1. Sc$_2$HfIn (space group P4/mmm, no. 123), (110) face, t$_{film}$ = 6.9 Å: DFT (LDA) (remark: doubtful: it includes the strain energy of another functional's geometry) surface formation energy 1.50 J m-2
2. TiOs$_2$Sn (space group Fm$\bar{3}$m, no. 225): DFT (r2SCAN) atomic volume 15.5 Å³/atom